Simulation summary

Crystal	Space group	Theory	Result
Sc2O3 (scandium(III) oxide)	R-3c, No. 167	rev-vdW-DF2	cell volume V (hexagonal axes, Z = 6) 351.9 Å³
Ag3In2V3O12	Ia-3d, No. 230	r²SCAN+U	cell volume V 2086 Å³; number of formula units Z 8
ordered Si0.5Sn0.5	R3m, No. 160	r2SCAN	cell volume V (hexagonal axes) 652.2 Å³; number of atoms in the cell 24
Y2GeTe7	Pm, No. 6	r²SCAN+D4	cell volume V 309.3 Å³; number of formula units Z 1; volume per atom 30.93 Å³
ZrMnGe	Pnma	PBEsol	cell volume V 188.4 Å³; number of formula units Z 4; volume per atom 15.70 Å³
PdAu5	Cmmm	HISS	cell volume V 204.6 Å³; number of formula units Z 2
CoPtO2	R-3m	r²SCAN+U	cell volume V (hexagonal axes) 123.1 Å³; number of atoms in the cell 12
CdZnTe2	P3m1, No. 156	LDA	cell volume V 364.6 Å³; number of formula units Z 3